Calculated properties

## hexagonal close-packed tantalum metal
spline MEAM (force field) results
unit cell volume: 38.87 Å³
number of atoms in the cell: 2

## half-Heusler LuNiSb (F4̄3m)
PBEsol results
volume of the unit cell: 236.5 Å³
number of atoms in the cell: 12

## rhombohedral lanthanum aluminum oxide (R3̄c)
PET-MAD-S 1.6 (machine-learned potential) results
cell volume V (hexagonal axes): 324.0 Å³
number of formula units Z: 6

## PdNb2S6 (C2/m)
PBE+D3(BJ) results
volume of the conventional unit cell: 331.9 Å³
number of atoms in the cell: 18
volume per atom: 18.44 Å³

## rhombohedral BaB₂GeO₆ (R3̄)
SevenNet-l3i5 (machine-learned potential) results
cell volume (hexagonal axes, Z = 3): 364.2 Å³
volume per atom: 12.14 Å³

## tetragonal ZrAsF (P4/nmm)
r2SCAN+rVV10 results
unit cell volume (Z = 2): 90.78 Å³
volume per atom: 15.13 Å³

## tetragonal Tc₂Fe₃Si (I4₁/amd)
r2SCAN results
unit cell volume (24 atoms): 301.2 Å³
volume per atom: 12.55 Å³

## cubic LiAlSi (F4̄3m)
AM05 results
unit-cell volume (Z = 4): 207.5 Å³
volume per atom: 17.29 Å³

## tetragonal GeBi₂Se₂Te₂ (I4̄m2)
PBE results
volume of the conventional unit cell (Z = 2): 429.4 Å³

## In3Ga3Sb5As (Cm)
LDA results
cell volume V (24 atoms): 713.1 Å³

## hexagonal PtAu (P6̄m2)
r2SCAN results
conventional cell volume: 32.79 Å³
number of formula units Z: 1

## tetragonal Cu₅Al₂Si (I4/mmm)
r2SCAN results
cell volume V (Z = 2): 197.9 Å³